Calculated properties

According to r2SCAN, Ba on Hf's site next to interstitial H in monoclinic HfO2 (space group P21/c) has a (−/3−) charge transition level above the VBM of 3.51 eV.

At the r2SCAN with HSE06 band edges level, V_Y in YAl7N8 (space group Cm) shows a (0/−) charge transition level above the VBM of 2.15 eV, a (0/−) charge transition level below the CBM of 2.37 eV, a (2−/3−) charge transition level above the VBM of 3.09 eV and a (2−/3−) charge transition level below the CBM of 1.44 eV.

According to r2SCAN, O_i–S_Ge in Ge has a (2+/+) charge transition level above the VBM of 0.05 eV and a (+/0) charge transition level above the VBM of 0.29 eV.

At the HSE06 level, Nb_i in baddeleyite-type NbON (remark: further charges may be stable) shows a (5+/4+) charge transition level above the VBM of 1.02 eV, a (5+/4+) charge transition level below the CBM of 1.74 eV, a (4+/3+) charge transition level above the VBM of 1.24 eV, a (4+/3+) charge transition level below the CBM of 1.52 eV, a (3+/2+) charge transition level above the VBM of 1.85 eV and a (3+/2+) charge transition level below the CBM of 0.91 eV.

At the r2SCAN level, La_Al–Hf_Al in alpha-Al2O3 (remark: Hf_Al–La_Al(+3) may not be converged) shows a (3+/2+) charge transition level above the VBM of -0.48 eV.

According to r2SCAN+rVV10 with HSE06 band edges, As_i in InAsS4 (space group I-4) (remark: further charges may be stable) has a (3+/2+) charge transition level above the VBM of 0.46 eV, a (3+/2+) charge transition level below the CBM of 2.47 eV, a (2+/+) charge transition level above the VBM of 1.00 eV, a (2+/+) charge transition level below the CBM of 1.93 eV, a (+/0) charge transition level above the VBM of 1.31 eV and a (+/0) charge transition level below the CBM of 1.62 eV.

At the r2SCAN level, V_O–F_O in monoclinic ZrO2 (remark: at or just beyond a band edge in HSE06) shows a (−/2−) charge transition level above the VBM of 4.35 eV.

According to HSE06, F on O's site next to W on In's site in InGaZnO4 (space group P2/m) (an ordered alloy) (remark: at or just beyond a band edge in HSE06) has a (2+/+) charge transition level above the VBM of 3.17 eV and a (2+/+) charge transition level below the CBM of -0.19 eV.

At the r2SCAN+rVV10 with HSE06 band edges level, interstitial H in Rb2Hg3S4 (space group Ibam) (remark: further charges may be stable) shows a (+/−) charge transition level above the VBM of 2.20 eV and a (+/−) charge transition level below the CBM of 0.53 eV.

At the HSE06 level, H_i in Ag2CdSnSe3S (space group Cm) shows a (+/0) charge transition level above the VBM of 0.81 eV and a (+/0) charge transition level below the CBM of 0.01 eV.

At the DD-RSH-CAM level, V_O in devitrite (Na2Ca3Si6O16) (2i site at (0.28, 1.0, 0.98)) (remark: further charges may be stable) shows a (2+/0) charge transition level above the VBM of 5.05 eV and a (2+/0) charge transition level below the CBM of 3.74 eV.

At the HSE06 level, Si_i in monoclinic La2SiO5 shows a (4+/2+) charge transition level above the VBM of 3.58 eV, a (4+/2+) charge transition level below the CBM of 2.66 eV, a (2+/0) charge transition level above the VBM of 4.12 eV, a (2+/0) charge transition level below the CBM of 2.11 eV, a (0/2−) charge transition level above the VBM of 4.35 eV and a (0/2−) charge transition level below the CBM of 1.88 eV.

According to HSE06, Ga on N's site in zinc-blende GaN (space group F-43m) (remark: further charges may be stable) has a (2+/+) charge transition level above the VBM of 1.39 eV, a (2+/+) charge transition level below the CBM of 1.61 eV, a (+/0) charge transition level above the VBM of 2.14 eV and a (+/0) charge transition level below the CBM of 0.87 eV.

At the DD-RSH-CAM level, N_Te in Cu2HgSiTe2Se2 (space group C2) shows a (0/−) charge transition level above the VBM of 0.02 eV and a (0/−) charge transition level below the CBM of 1.07 eV.

According to r2SCAN with HSE06 band edges, H_i in InPS4 (space group I-4) has a (+/−) charge transition level above the VBM of 2.06 eV and a (+/−) charge transition level below the CBM of 1.44 eV.

At the r2SCAN with HSE06 band edges level, S_F in TmMoO4F (space group C2/m) (remark: further charges may be stable; 4f levels left out) shows a (3+/2+) charge transition level above the VBM of 1.68 eV, a (3+/2+) charge transition level below the CBM of 3.54 eV, a (2+/+) charge transition level above the VBM of 2.19 eV, a (2+/+) charge transition level below the CBM of 3.03 eV, a (+/−) charge transition level above the VBM of 3.39 eV and a (+/−) charge transition level below the CBM of 1.83 eV.